Computed values

crystal	method	remark	result	observed
orthorhombic SrCaSi(001)/orthorhombic ZnSiN2(010) interface, coincidence cell 3	r²SCAN+rVV10 with HSE06 band edges	-	VBO (SrCaSi relative to ZnSiN2) 2.60 eV; CBO (SrCaSi relative to ZnSiN2) -1.44 eV	-
tetragonal AgGaS2(103)/tetragonal CuGaSe2(103) interface, coincidence cell 2	r²SCAN+rVV10 with dielectric-dependent hybrid r²SCAN band edges	not checked against measurements	VBO (AgGaS2 relative to CuGaSe2) -1.04 eV; CBO (AgGaS2 relative to CuGaSe2) 0.30 eV	-
cubic Ge(110)/cubic GaP(110) interface	r²SCAN+rVV10 with HSE06 band edges	-	VBO (Ge relative to GaP) 1.23 eV; CBO (Ge relative to GaP) -0.313 eV	the interface of Ge with GaP: valence band offset 0.8 eV (Ge's edge is the higher, (110) face, amorphous Ge on GaP(110), photoemission), conduction band offset 0.77 eV (GaP's edge is the higher, (110) face, amorphous Ge on GaP(110), photoemission)
tetragonal InGaAs2(001) [zincblende (100)]/tetragonal CdGeAs2(100) interface, coincidence cell 4	r²SCAN+rVV10	not checked against measurements	VBO (InGaAs2 relative to CdGeAs2) -0.02 eV; CBO (InGaAs2 relative to CdGeAs2) 0.10 eV	-
trigonal CaMg2Sb2(0001)/tetragonal AlGaAs2(100) [zincblende (110)] interface	r²SCAN+rVV10 with HSE06 band edges	-	VBO (CaMg2Sb2 relative to AlGaAs2) 0.54 eV; CBO (CaMg2Sb2 relative to AlGaAs2) -0.04 eV	-
P63/mmc InSe(0001) on Fm-3m PbS(111)	r²SCAN+rVV10 with HSE06 band edges	-	VBO (InSe relative to PbS) -1.16 eV	-
chalcopyrite MgGeAs2(001)/tetragonal MgSiAs2(001) interface, coincidence cell 2	HSE06	not checked against measurements	VBO (MgGeAs2 relative to MgSiAs2) 0.17 eV; CBO (MgGeAs2 relative to MgSiAs2) -0.06 eV	-
tetragonal ZrO2(100)/cubic Tm2O3(110) interface	r²SCAN+rVV10 with HSE06 band edges	4f levels left out	VBO (ZrO2 relative to Tm2O3) 0.14 eV; CBO (ZrO2 relative to Tm2O3) 0.19 eV	-
spinel ZnAl2S4(110)/cubic SrTiO3(110) interface	r²SCAN+rVV10 with HSE06 band edges	-	VBO (ZnAl2S4 relative to SrTiO3) 0.80 eV; CBO (ZnAl2S4 relative to SrTiO3) 0.87 eV	-
Fddd Sc2Te3(001) on Fm-3m Cs2PtCl6(110)	r²SCAN+rVV10 with HSE06 band edges	-	VBO (Sc2Te3 relative to Cs2PtCl6) 2.94 eV; CBO (Sc2Te3 relative to Cs2PtCl6) 0.12 eV	-
monoclinic As2Te3(100)/monoclinic Bi2In4S9(101) interface	r²SCAN+rVV10 with HSE06 band edges	-	VBO (As2Te3 relative to Bi2In4S9) 0.92 eV	-
Fm-3m LiF(100) on F-43m ZnSe(100)	r²SCAN+rVV10 with HSE06 band edges	-	VBO (LiF relative to ZnSe) -4.83 eV; CBO (LiF relative to ZnSe) 4.67 eV	-
cubic TiPtGe(110)/cubic HfO2(110) interface	r²SCAN+rVV10 with HSE06 band edges	-	VBO (TiPtGe relative to HfO2) 3.26 eV; CBO (TiPtGe relative to HfO2) -0.663 eV	-
cubic BeSe(110)/eulytite-type Bi4Ge3O12(110) interface	r²SCAN+rVV10 with HSE06 band edges	-	VBO (BeSe relative to Bi4Ge3O12) 1.66 eV	-
Pmc21 InGaN2(100) [wurtzite (11-20)] on R-3m B6P(01-12)	r²SCAN+rVV10 with HSE06 band edges	-	VBO (InGaN2 relative to B6P) -0.50 eV; CBO (InGaN2 relative to B6P) -2.11 eV	-
rhombohedral ZnTiO3(0001)/rhombohedral ZrCl2(0001) interface	r²SCAN+rVV10 with HSE06 band edges	-	VBO (ZnTiO3 relative to ZrCl2) -2.77 eV; CBO (ZnTiO3 relative to ZrCl2) 0.63 eV	-
orthorhombic BaNb2O6(010)/cubic LuNiSb(110) interface	r²SCAN+rVV10 with HSE06 band edges	-	VBO (BaNb2O6 relative to LuNiSb) -4.06 eV; CBO (BaNb2O6 relative to LuNiSb) -0.0636 eV	-
cubic NaF(100)/rock-salt CdO(100) interface, coincidence cell 2	r²SCAN+rVV10 with HSE06 band edges	-	VBO (NaF relative to CdO) -3.16 eV; CBO (NaF relative to CdO) 4.80 eV	-
cubic AlAs(110)/tetragonal HfO2(100) interface, coincidence cell 2	r²SCAN+rVV10 with HSE06 band edges	-	VBO (AlAs relative to HfO2) 3.77 eV; CBO (AlAs relative to HfO2) -0.550 eV	-
ilmenite-type CaSnO3(01-12)/cubic CrN(100) interface	r²SCAN+rVV10 with HSE06 band edges	-	VBO (CaSnO3 relative to CrN) -2.94 eV; CBO (CaSnO3 relative to CrN) 0.245 eV	-
rhombohedral MgTiO3(10-14)/cubic BaZrO3(110) interface	r²SCAN+rVV10 with HSE06 band edges	-	VBO (MgTiO3 relative to BaZrO3) -0.610 eV; CBO (MgTiO3 relative to BaZrO3) -0.0225 eV	-
I41/a CaZnF4(112) on P61 In2Se3(10-10)	r²SCAN+rVV10 with HSE06 band edges	-	VBO (CaZnF4 relative to In2Se3) -4.09 eV; CBO (CaZnF4 relative to In2Se3) 1.87 eV	-
hexagonal ZnO(0001)A/cubic BAs(111)B interface	r²SCAN+rVV10 with HSE06 band edges	-	VBO (ZnO relative to BAs) -2.20 eV; CBO (ZnO relative to BAs) -1.44 eV	-
P63/mmc BN(0001) on P63/mmc BaAgSb(0001)	r²SCAN+rVV10 with HSE06 band edges	-	VBO (BN relative to BaAgSb) -5.02 eV; CBO (BN relative to BaAgSb) 0.141 eV	-